DFT results

When Ag2Cl5Zn (C2/c, No. 15) is calculated with r2SCAN+rVV10, the energy above the hull (EAH) is 77 meV atom⁻¹, the E_coh is 2.68 eV/atom, the electronic DOS g(EF) is 0.53 per eV per atom, the bare Sommerfeld coefficient is 10.00 mJ/(mol K²) and the ρ is 3.79 g cm⁻³.

When AlCu4In (F-43m, No. 216) is calculated with r2SCAN meta-GGA, the energy above the hull (EAH) is 81 meV atom⁻¹, the E_coh is 3.67 eV/atom, the electronic DOS g(EF) is 0.22 per eV per atom, the bare Sommerfeld coefficient is 3.12 mJ/(mol K²) and the ρ is 8.01 g cm⁻³.

When Hf2Ni9Sn (P4/mmm, No. 123) is calculated with r2SCAN meta-GGA, the energy above the hull (EAH) is 10 meV atom⁻¹, the E_coh is 5.19 eV/atom, the electronic DOS g(EF) is 0.15 per eV per atom, the bare Sommerfeld coefficient is 4.2 mJ/(mol K²), the ρ is 11.06 g cm⁻³ and the energy of formation including the spin-orbit interaction is -0.372 eV/atom.

When Ce3Cs3PuSe8 (R-3m, No. 166) is calculated with r2SCAN+rVV10, the energy above the hull (EAH) is 13 meV atom⁻¹, the E_coh is 4.65 eV/atom, the electronic DOS g(EF) is 1.09 per eV per atom, the bare Sommerfeld coefficient is 38.4 mJ/(mol K²), the ρ is 5.21 g cm⁻³ and the energy of formation including the spin-orbit interaction is -1.936 eV/atom.

When AlCaGa3 (I4mm, No. 107) is calculated with r2SCAN meta-GGA, the energy above the hull (EAH) is 41 meV atom⁻¹, the E_coh is 3.21 eV/atom, the electronic DOS g(EF) is 0.16 per eV per atom, the bare Sommerfeld coefficient is 1.90 mJ/(mol K²) and the ρ is 4.54 g cm⁻³.

When Ni3InSnSe2 (R-3m) is calculated with r2SCAN meta-GGA, the energy above the hull (EAH) is 64 meV atom⁻¹, the E_coh is 3.85 eV/atom, the electronic DOS g(EF) is 0.49 per eV per atom, the bare Sommerfeld coefficient is 7.98 mJ/(mol K²), the ρ is 7.88 g cm⁻³ and the energy of formation including the spin-orbit interaction is -0.323 eV/atom.

We ran r2SCAN meta-GGA on AuB2Hf2 (Cmmm, No. 65) and found that its energy above the hull (EAH) is 79 meV atom⁻¹, its E_coh is 6.50 eV/atom, its electronic DOS g(EF) is 0.37 per eV per atom, its bare Sommerfeld coefficient is 4.35 mJ/(mol K²), its ρ is 13.92 g cm⁻³ and its energy of formation including the spin-orbit interaction is -0.807 eV/atom.

We ran r2SCAN meta-GGA on Mg2Pt6B (P4/mmm) and found that its energy above the hull (EAH) is 89 meV atom⁻¹, its E_coh is 5.47 eV/atom, its electronic DOS g(EF) is 0.45 per eV per atom, its bare Sommerfeld coefficient is 9.63 mJ/(mol K²), its ρ is 15.33 g cm⁻³ and its energy of formation including the spin-orbit interaction is -0.576 eV/atom.

When IrPt5Sc6 (Cmmm, No. 65) is calculated with r2SCAN meta-GGA, the energy above the hull (EAH) is 22 meV atom⁻¹, the E_coh is 6.24 eV/atom, the electronic DOS g(EF) is 0.51 per eV per atom, the bare Sommerfeld coefficient is 14.4 mJ/(mol K²), the ρ is 11.34 g cm⁻³ and the energy of formation including the spin-orbit interaction is -1.237 eV/atom.

We ran r2SCAN meta-GGA on Al5Si (Cm) and found that its energy above the hull (EAH) is 132 meV atom⁻¹, its E_coh is 3.64 eV/atom, its electronic DOS g(EF) is 0.39 per eV per atom, its bare Sommerfeld coefficient is 5.46 mJ/(mol K²) and its ρ is 2.89 g cm⁻³.

When HfPd2Zn (Fm-3m, No. 225) is calculated with r2SCAN meta-GGA, the energy above the hull (EAH) is 21 meV atom⁻¹, the E_coh is 4.69 eV/atom, the electronic DOS g(EF) is 0.49 per eV per atom, the bare Sommerfeld coefficient is 4.68 mJ/(mol K²), the ρ is 11.84 g cm⁻³ and the energy of formation including the spin-orbit interaction is -0.679 eV/atom.

When ZrMnGa (Imma) is calculated with r2SCAN meta-GGA, the energy above the hull (EAH) is 38 meV atom⁻¹, the E_coh is 4.36 eV/atom, the electronic DOS g(EF) is 0.66 per eV per atom, the bare Sommerfeld coefficient is 4.68 mJ/(mol K²) and the ρ is 7.01 g cm⁻³.

When Al5Sc4Ti (P4/mmm, No. 123) is calculated with r2SCAN meta-GGA, the energy above the hull (EAH) is 30 meV atom⁻¹, the E_coh is 4.32 eV/atom, the electronic DOS g(EF) is 0.36 per eV per atom, the bare Sommerfeld coefficient is 8.4 mJ/(mol K²) and the ρ is 3.25 g cm⁻³.

We ran r2SCAN meta-GGA on Ga3La3RhSi2 (P-62m, No. 189) and found that its energy above the hull (EAH) is 158 meV atom⁻¹, its E_coh is 4.66 eV/atom, its electronic DOS g(EF) is 0.34 per eV per atom, its bare Sommerfeld coefficient is 7.20 mJ/(mol K²) and its ρ is 6.60 g cm⁻³.

When CoTa5 (Cmmm, No. 65) is calculated with r2SCAN meta-GGA, the energy above the hull (EAH) is 96 meV atom⁻¹, the E_coh is 7.42 eV/atom, the electronic DOS g(EF) is 0.91 per eV per atom, the bare Sommerfeld coefficient is 12.90 mJ/(mol K²), the ρ is 15.82 g cm⁻³ and the energy of formation including the spin-orbit interaction is -0.002 eV/atom.

When Ag2F8Fe (P-3m1, No. 164) is calculated with r2SCAN+U, the energy above the hull (EAH) is 147 meV atom⁻¹, the electronic DOS g(EF) is 0.14 per eV per atom, the bare Sommerfeld coefficient is 3.6 mJ/(mol K²) and the ρ is 4.71 g cm⁻³.

When CaRhSi (P2_1/c, No. 14) is calculated with r2SCAN meta-GGA, the energy above the hull (EAH) is 50 meV atom⁻¹, the E_coh is 4.92 eV/atom, the electronic DOS g(EF) is 0.31 per eV per atom, the bare Sommerfeld coefficient is 2.16 mJ/(mol K²) and the ρ is 4.95 g cm⁻³.

We ran r2SCAN meta-GGA on CuFeMnTe4 (P4_122, No. 91) and found that its energy above the hull (EAH) is 54 meV atom⁻¹, its E_coh is 3.19 eV/atom, its electronic DOS g(EF) is 0.45 per eV per atom, its bare Sommerfeld coefficient is 7.35 mJ/(mol K²), its ρ is 6.51 g cm⁻³ and its energy of formation including the spin-orbit interaction is -0.208 eV/atom.

When BiZr7 (Fm-3m, No. 225) is calculated with r2SCAN meta-GGA, the energy above the hull (EAH) is 59 meV atom⁻¹, the E_coh is 5.37 eV/atom, the electronic DOS g(EF) is 1.28 per eV per atom, the bare Sommerfeld coefficient is 24.08 mJ/(mol K²), the ρ is 7.61 g cm⁻³ and the energy of formation including the spin-orbit interaction is -0.086 eV/atom.

When FeMn3O14Sr6 (Amm2, No. 38) is calculated with r2SCAN+U, the energy above the hull (EAH) is 14 meV atom⁻¹, the electronic DOS g(EF) is 0.05 per eV per atom, the bare Sommerfeld coefficient is 2.9 mJ/(mol K²) and the ρ is 5.50 g cm⁻³.

When Al11Mg17Si (Cm, No. 8) is calculated with r2SCAN meta-GGA, the energy above the hull (EAH) is 28 meV atom⁻¹, the E_coh is 2.54 eV/atom, the electronic DOS g(EF) is 0.32 per eV per atom, the bare Sommerfeld coefficient is 21.8 mJ/(mol K²) and the ρ is 2.16 g cm⁻³.

We ran r2SCAN meta-GGA on HNi2 (P-3m1, No. 164) and found that its energy above the hull (EAH) is 43 meV atom⁻¹, its E_coh is 3.85 eV/atom, its electronic DOS g(EF) is 1.11 per eV per atom, its bare Sommerfeld coefficient is 7.83 mJ/(mol K²) and its ρ is 8.53 g cm⁻³.

When Ca4LaPd2 (P2_1/m, No. 11) is calculated with r2SCAN meta-GGA, the energy above the hull (EAH) is 99 meV atom⁻¹, the E_coh is 3.31 eV/atom, the electronic DOS g(EF) is 0.84 per eV per atom, the bare Sommerfeld coefficient is 13.86 mJ/(mol K²) and the ρ is 4.04 g cm⁻³.

When AlSe3Y4 (Pm-3m, No. 221) is calculated with r2SCAN meta-GGA, the energy above the hull (EAH) is 18 meV atom⁻¹, the E_coh is 5.09 eV/atom, the electronic DOS g(EF) is 0.30 per eV per atom, the bare Sommerfeld coefficient is 5.68 mJ/(mol K²) and the ρ is 5.19 g cm⁻³.